DFT results

formula & space group & theory & VB spin splitting [meV] & valence-band spin-splitting strength α$_v$ [eV Å] & CB spin splitting [meV] & linear spin-splitting coefficient of the conduction band [eV Å] \\
\hline
C$_{17}$H$_{11}$Br$_2$NO$_2$ & P$\bar{1}$ & r²SCAN + SOC & 0.00 & 0.00 & 0.00 & 0.00 \\
Na$_2$Ca$_2$WO$_6$ & C2/m & r²SCAN + SOC & 0.00 & 0.00 & 0.00 & 0.00 \\